First-principles data

AgKPu2S4 (Cmcm) by r²SCAN => E_hull 6 meV per atom, cohesive energy E_c 4.45 eV/atom, crystal density 6.28 g/cm^3, SOC-corrected formation energy -1.675 eV/atom
CdGeO5Ti (C2/c) by r²SCAN => E_hull 16 meV per atom, cohesive energy E_c 5.24 eV/atom, crystal density 5.44 g/cm^3
GeMn2Se4 (I-4) by r²SCAN+rVV10 => E_hull 22 meV per atom, cohesive energy E_c 3.75 eV/atom, crystal density 4.80 g/cm^3 [measured: GeMn2Se4 (orthorhombic): density = 5.062 g/cm³ (X-ray density from lattice parameters)]
Bi2ClIS2 (Pmm2) by r²SCAN+rVV10 => E_hull 57 meV per atom, cohesive energy E_c 2.94 eV/atom, crystal density 5.69 g/cm^3, SOC-corrected formation energy -0.492 eV/atom
InO12P2STa (Cc) by r²SCAN => E_hull 40 meV per atom, cohesive energy E_c 5.43 eV/atom, crystal density 3.88 g/cm^3, SOC-corrected formation energy -2.244 eV/atom
Ca[B(OH)4]2·2H2O (P2/c) by r²SCAN+rVV10 => E_hull 3 meV per atom, cohesive energy E_c 4.47 eV/atom, crystal density 2.00 g/cm^3 [measured: density = 1.88 g/cm³ (hexahydroborite, calculated from X-ray cell)]
K2PdP2S6 (Pnma) by r²SCAN+rVV10 => E_hull 0.0 meV per atom, cohesive energy E_c 3.70 eV/atom, crystal density 2.67 g/cm^3
Li2YNpS4 (P2/m) by r²SCAN => E_hull 22 meV per atom, cohesive energy E_c 4.94 eV/atom, crystal density 4.60 g/cm^3, SOC-corrected formation energy -1.980 eV/atom
K2LiSe4Ta (Fddd) by r²SCAN+rVV10 => E_hull 0.0 meV per atom, cohesive energy E_c 4.10 eV/atom, crystal density 4.05 g/cm^3, SOC-corrected formation energy -1.275 eV/atom
melilite-type Eu2MgO7Si2 by r²SCAN => E_hull 0.0 meV per atom, cohesive energy E_c 6.13 eV/atom, crystal density 5.00 g/cm^3
Ba2Cs3S6U (C2/m) by r²SCAN+rVV10 => E_hull 0.0 meV per atom, cohesive energy E_c 4.53 eV/atom, crystal density 4.55 g/cm^3, SOC-corrected formation energy -1.935 eV/atom
CeCl7Tl3 (Cm) by r²SCAN+rVV10 => E_hull 34 meV per atom, cohesive energy E_c 3.59 eV/atom, crystal density 5.13 g/cm^3, SOC-corrected formation energy -1.672 eV/atom